{"formula": "ScInW2O8", "sg": "P-3m1", "case": "at 6 GPa", "xc": "DFT (PBEsol)", "frequency of the lowest Γ-point optical mode (negative values denote imaginary frequencies) [cm⁻¹]": -72.37, "mean clamped-ion dielectric constant": 4.123, "long-wavelength refractive index n∞ averaged over polarisation directions": 2.030, "birefringence Δn (ne − no)": -0.128}
{"formula": "LaNi2P2", "sg": "P4/nmm", "xc": "DFT (r2SCAN)", "distance between the nearest nickel and phosphorus atoms [angstrom]": 2.28, "distance between the nearest lanthanum and phosphorus atoms [angstrom]": 3.08}
{"formula": "germanium(110) covered by platinum monogermanide", "xc": "DFT (r2SCAN)", "interfacial energy [J m⁻²]": 0.667}
{"formula": "KMoOCl2F3", "sg": "P-1", "xc": "rev-vdW-DF2", "volumetric mass density [g/cc]": 2.94, "ΔE vs. competing phases [meV per atom]": 17}